{"formula": "Ca5S4Se", "sg": "C2/m, no. 12", "case": "(010) surface, 6.0 Å thick layer", "xc": "HSE12s", "E_vac − E_VBM [eV]": 4.6}
{"formula": "kyawthuite (BiSbO4)", "xc": "r2SCAN shifted to the HSE06 gap", "optical absorption edge at 1 μm⁻¹ (direct transitions only) [eV]": 3.73, "computed absorption edge offset above E_g [eV]": 0.05, "optical absorption edge at 10 μm⁻¹ (direct transitions only) [eV]": 4.33, "absorption coefficient at 589 nm from direct transitions [per μm]": 0.00, "ideal solar cell efficiency for a 0.5 μm thick absorber with direct absorption only [%]": 0.4}
{"formula": "Mn3Rh4Sn", "sg": "I4/mmm, no. 139", "xc": "DFT (r2SCAN)", "worst-axis resistivity scaling figure of merit ρ_0 × λ [×10⁻¹⁶ Ω m²]": 16.1, "transport spin polarization P_t [%]": 20}
{"formula": "Hf3Pd4Bi2Sb2", "sg": "I-42m", "xc": "DFT (r2SCAN)", "largest thickness-shear coupling k² [%]": 0.1, "maximum e_31,f [C m⁻²]": 0.13, "highest piezoelectric harvester figure of merit [GPa]": 0.09}
{"formula": "Sc4Ru5Sn", "sg": "P4/mmm, no. 123", "xc": "DFT (r2SCAN)", "shear elastic modulus [GPa]": 72.3, "Young's modulus E [GPa]": 189, "Poisson's ratio ν": 0.30, "calculated density [g/cc]": 8.18, "bulk modulus (K) [GPa]": 161, "universal anisotropy index A^U": 0.31}
{"formula": "CaZrH6", "sg": "Fm-3m, no. 225", "xc": "DFT (PBEsol)", "remark": "without LO-TO splitting", "highest Γ-point phonon frequency [cm-1]": 1800}
{"formula": "CaZrSi2O7", "sg": "C2", "case": "Si vacancy, in the growth that favours it most", "xc": "r2SCAN with HSE06 band edges", "defect formation energy at the valence band maximum (q = +3) [eV]": 0.88, "defect formation energy at the valence band maximum (q = +2) [eV]": 2.39, "defect formation energy at the valence band maximum (q = +1) [eV]": 4.34, "defect formation energy at the valence band maximum (q = 0) [eV]": 6.58, "defect formation energy at the valence band maximum (q = -1) [eV]": 9.10}
{"formula": "BaYBr5", "sg": "C2/c, no. 15", "xc": "r2SCAN+rVV10", "electron mass parallel to the c-axis [m0]": 0.82, "conduction-band effective mass along b [m0]": 4.5, "effective electron mass along a* [m0]": 9.6}
{"formula": "La2Mg3Ni2Ga", "sg": "Cm", "xc": "DFT (r2SCAN)", "shear elastic modulus [GPa]": 29.4, "Young's modulus E [GPa]": 75.9, "Poisson's ratio ν": 0.29, "calculated density [g/cc]": 5.28, "bulk modulus (K) [GPa]": 59.5, "universal anisotropy index A^U": 1.1}
{"formula": "ZnGa2Se4", "sg": "P-42m, no. 111", "case": "substitutional silicon impurity at the gallium site", "xc": "hybrid DFT (HSE06)", "(+1/0) donor level above the valence band [eV]": 2.15, "(+1/0) donor level below the conduction band [eV]": 0.02}
{"formula": "BaSrZn4", "sg": "Immm, no. 71", "xc": "DFT (r2SCAN)", "remark": "metallic, and in good metals electrons carry most of the heat", "B/G": 2.74, "longitudinal elastic wave velocity (v_l) [km s⁻¹]": 3.22, "shear-wave speed c_s [km s⁻¹]": 1.59, "mean acoustic wave velocity [km s⁻¹]": 1.79, "T_D [K]": 178, "amorphous limit of the lattice thermal conductivity [W/(m·K)]": 0.40}
{"formula": "Ba4SrInGa5", "sg": "P-6m2", "xc": "DFT (r2SCAN)", "average QTAIM atomic volume of Ba [Å³]": 30.7, "average QTAIM atomic volume of Sr [Å³]": 25.1, "average QTAIM atomic volume of In [Å³]": 63.6, "average QTAIM atomic volume of Ga [Å³]": 26.5}
{"formula": "Mn2GaSi", "sg": "P4/mmm", "xc": "hybrid DFT (HSE06)", "magnetic moment per atom [μB per atom]": 2.1}
{"formula": "Ba3OS2", "sg": "P-3m1, no. 164", "xc": "r2SCAN+rVV10", "shear elastic modulus [GPa]": 24.8, "Young's modulus E [GPa]": 64.3, "Poisson's ratio ν": 0.30, "calculated density [g/cc]": 4.83, "bulk modulus (K) [GPa]": 53.0, "universal anisotropy index A^U": 0.64}
{"formula": "Ba3Au2Zn2P4", "sg": "P-3m1, no. 164", "xc": "DFT (r2SCAN)", "bulk modulus B_0 [GPa]": 64}
{"formula": "Mn2Co3GaS8", "sg": "R-3m, no. 166", "xc": "rev-vdW-DF2", "remark": "not the ground state", "magnetic moment per atom [μB per atom]": 0.7}
{"formula": "P-4m2 HgCdTe2(100) [zincblende (110)] with a P4_2/mnm GeO2(100) overlayer", "xc": "r2SCAN+rVV10", "ideal work of separation (W_sep) [J m⁻²]": 0.329, "minimum distance across the interface d_min [Å]": 2.50, "interface dipole potential [eV]": 0.685}
{"formula": "ScGa2", "sg": "Imma", "xc": "DFT (r2SCAN)", "shear elastic modulus [GPa]": 56, "Young's modulus E [GPa]": 139}
{"formula": "Mg2SnGeP4", "sg": "I-4, no. 82", "xc": "DFT (r2SCAN)", "principal component of the electric field gradient at the phosphorus site [×10²¹ V/m²]": -8.88, "asymmetry parameter η of the P EFG tensor": 0.80}
{"formula": "Sn4Se5S3", "sg": "Pm, no. 6", "xc": "r2SCAN+D3(BJ)", "hole effective mass (harmonic mean over directions) [m0]": 0.604, "Voigt–Reuss–Hill shear modulus [GPa]": 20.19, "Hill Young's modulus E_H [GPa]": 50.07, "Hill-averaged Poisson ratio": 0.240}
{"formula": "PdSi4P4", "sg": "P1", "case": "at 600 K", "xc": "DFT (r2SCAN)", "κ_L [W/(m·K)]": 5.5, "κ_L (isotopically pure) [W/(m·K)]": 5.5, "lattice thermal conductivity of a polycrystal with 100 nm grains [W/(m·K)]": 3.3, "lattice contribution to the thermal diffusivity [mm²/s]": 2.5, "heat capacity at constant volume (C_v) [MJ/(m³ K)]": 2.19, "heat-capacity-weighted mean anharmonic linewidth relative to frequency (%)": 1.7}
{"formula": "FePS", "sg": "P2_1/c, no. 14", "xc": "DFT (r2SCAN)", "m_e* [m0]": 2.00}
{"formula": "BaCaSnO4", "sg": "Cmcm", "case": "on the lattice of BaSrSnO4", "xc": "LAK", "computed E_g^dir [eV]": 3.365}
{"formula": "Fe(AsF3)2(AsF6)2", "sg": "P2_1/c, no. 14", "xc": "r2SCAN+U+rVV10", "elastic stiffness constant C44 [GPa]": 8.8, "elastic stiffness constant C55 [GPa]": 9.4, "elastic stiffness constant C66 [GPa]": 9.3, "elastic stiffness constant C15 [GPa]": 1.1, "elastic stiffness constant C25 [GPa]": 0.7, "elastic stiffness constant C35 [GPa]": 3.5}